Hf3Gd4O12 in P-1; r2SCAN; net spin moment: 0.0 μ_B/atom
CsZr14Ga4Si8Bi2 in Immm; r2SCAN; net spin moment: 0.0 μ_B/atom
Zr4Co4Si7 in I4/mmm; r2SCAN; net spin moment: 0.0 μ_B/atom
UHgI4 in C2/c; r2SCAN+rVV10; net spin moment: 0.0 μ_B/atom
ZB indium phosphide; r2SCANh; net spin moment: 0.0 μ_B/atom
SnPd3Sc in Cmcm; r2SCAN; net spin moment: 0.0 μ_B/atom
Mn4PbSe2Te3 in I-4m2; PBEsol; net spin moment: 1.9 μ_B/atom
Au4Cu3Pd in P4/mmm; r2SCAN; net spin moment: 0.0 μ_B/atom